DFT results

When B₂GeTa₃ [P6₃/mmc] is calculated with r2SCAN, the B 2p electron count per atom (filled states) is 2.5 and the centre of gravity of the occupied B 2p states with respect to the Fermi energy is -3.36 eV.
We ran r2SCAN on Ni6PtSb [Fm-3m] and found that its Ni 3d electron count per atom (filled states) is 8.8, its centre of gravity of the occupied Ni 3d states with respect to the Fermi energy is -2.17 eV, its Pt 5d electron count per atom (filled states) is 9.1, its centre of gravity of the occupied Pt 5d states with respect to the Fermi energy is -3.85 eV, its Sb 5s electron count per atom (filled states) is 1.6 and its centre of gravity of the occupied Sb 5s states with respect to the Fermi energy is -11.11 eV.